Simulation summary

LiLaAg2 intermetallic (space group R-3m) | PET-OMAD-S (machine-learned potential) | softest optical mode frequency at q = 0 (negative if unstable): 90.35 cm-1
ordered Hf0.2Zr0.8N (space group R-3m) | r2SCAN | cell volume per atom: 12.1 Å3/atom
Ti2GaC MAX phase (space group P63/mmc), dilute-limit Al incorporation | r2SCAN (remark: it replaces Ga) | enthalpy of solution at saturation: 0.04 eV | ΔV: 0.0 Å³ per solute atom
Rb4RuH6 (rubidium ruthenium hydride) (space group R-3c) | r2SCAN | electron effective mass: 0.56 mₑ
KBaPb4 intermetallic (space group F-43m) | r2SCAN | Re εr at 633 nm wavelength: -10 | imaginary part of the relative permittivity at 633 nm: 5.3
ordered Mg0.2Zn0.8S (space group P3m1), Zn antisite on the S site (Zn_S), 1b position, fractional coordinates 1/3, 2/3, 0.82 | HSE06 | (+1/+2) level relative to the valence band maximum: 1.82 eV | (+1/+2) level's depth below the conduction band minimum: 1.63 eV | (0/+1) level relative to the valence band maximum: 2.11 eV | (0/+1) level's depth below the conduction band minimum: 1.34 eV | (−1/0) level relative to the valence band maximum: 3.02 eV | (−1/0) level's depth below the conduction band minimum: 0.43 eV
Rh2TeSCl2 (space group Cm) | r2SCAN+rVV10 shifted to the HSE06 gap | n∞: 3.00 | electronic dielectric constant: 8.98 | refractive index at 589 nm: 3.69 | long-wavelength refractive-index anisotropy: 0.448 | birefringence (λ = 589 nm): 0.737 | direct-transition absorption onset at α = 1 × 10⁴ cm⁻¹: 2.06 eV
Cs2NiCo3F12 (space group C2/m) | r2SCAN+U | net magnetization: 0.13 T
Ni2Si–ZnTe(110) interface | r2SCAN | specific interfacial energy: 1.52 J m⁻²
ordered Ba0.5Sr0.5S (space group R3m) | r2SCAN+rVV10 | formation energy per atom: -2.38 eV per atom
Mn5Ga6 intermetallic (space group C2/m) | PBEsol+DMFT at 600 K with a fixed double counting | relative DMFT spectral weight of the magnetic ions at the poorer gap edge (taken as 0 for no gap or a gap set by a wide band): 0.00 %
largely disordered BeSr electrode on Al2O3, interfacial oxygen 7 nm⁻² | r2SCAN with HSE06 band edges (remark: a learned potential made the glass; doubtful) | Schottky barrier Φp: 5.406 eV
La2Zn2Sn intermetallic (space group Cmmm) | r2SCAN | magnetic moment per atom: 0.00 μ_B/atom
film of SrTiO3(110) on YSF(10-10) | r2SCAN+rVV10 with HSE06 band edges | valence band offset (SrTiO3 relative to YSF): -1.37 eV | conduction band offset (SrTiO3 relative to YSF): -1.57 eV
Y4Mg3Ir2 intermetallic (space group P2/m) | r2SCAN | bare conduction-electron plasma energy Ep: 3.23 eV | smallest principal value of unscreened ħω_p: 3.03 eV | lowest plasmon excitation energy: 12.70 eV | negative of the ratio of the real to the imaginary part of the permittivity at 633 nm: 0.25 | solar absorptance at zero transmittance: 40 % | T_lum (film thickness 10 nm): 29 %
TiTa2Rh9 intermetallic (space group P4/mmm) | r2SCAN | bare conduction-electron plasma energy Ep: 5.56 eV | smallest principal value of unscreened ħω_p: 5.34 eV | lowest plasmon excitation energy: 9.83 eV | solar absorptance at zero transmittance: 37 % | T_lum (film thickness 10 nm): 10 % | width of the photon-energy range with hyperbolic dispersion: 0.00 eV
cubic KY3F10, F vacancy (V_F), 48h site at (0, 0.17, 0.17) | r2SCAN with HSE06 band edges (remark: further charges may be stable) | (0/+1) level relative to the valence band maximum: 7.33 eV | (0/+1) level's depth below the conduction band minimum: 1.83 eV | (−1/0) level relative to the valence band maximum: 8.13 eV | (−1/0) level's depth below the conduction band minimum: 1.04 eV
Ca2 S2 Se2 Zr1 (space group I4/mmm), under an applied pressure of 3 GPa | r2SCAN | volume strain εV: -4.376 %
Ge1 Se1 Te3 Zr1 (space group Cmc21) | r2SCAN+rVV10 and r2SCAN (remark: signs depend on the cell's orientation) | piezoelectric stress constant (e15): 0.17 C/m2 | piezoelectric stress constant (e24): 0.22 C/m2 | piezoelectric stress constant (e31): -0.08 C/m2 | piezoelectric stress constant (e32): 0.27 C/m2 | piezoelectric stress constant (e33): 0.14 C/m2
C9H11ClCuN6 (space group Pmn21) | r2SCAN+rVV10 | principal component of the electric field gradient at the copper site: -9.55 ×10²¹ V/m² | EFG asymmetry parameter η at the Cu site: 0.00 | magnitude of e²qQ/h at the Cu site: 50.8 MHz | highest-frequency Cu NQR line: 25.4 MHz | principal component of the electric field gradient at the chlorine site: 1.88 ×10²¹ V/m² | EFG asymmetry parameter η at the Cl site: 0.77
KPuSn2Cl8 (potassium plutonium tin chloride) (space group P-1) | HSE06 | calculated lowest direct bandgap: 3.35 eV
NdTe2 (space group P4/nmm) | optPBE-vdW | magnetic moment per atom: 1.07 μ_B/atom
S2 Se2 Sn1 Zr1 (space group C2), m/n superlattice, m = 1, n = 1 | PBEsol | orientationally averaged effective hole mass (harmonic average): 0.822 mₑ | G_Hill: 5.88 GPa | Hill-averaged Young's modulus: 15.12 GPa | highest Γ-point phonon frequency of the simulation cell: 356.5 cm-1 | VRH Poisson's ratio: 0.285 | longitudinal acoustic velocity (polycrystalline average): 2.189 km s⁻¹
TiMnAu6 intermetallic (space group C2/m) | r2SCAN | single-crystal elastic constant C44: 44.5 GPa | single-crystal elastic constant C55: 31.1 GPa | single-crystal elastic constant C66: 59.2 GPa | single-crystal elastic constant C15: -16.5 GPa | single-crystal elastic constant C25: 4.9 GPa | single-crystal elastic constant C35: 16.3 GPa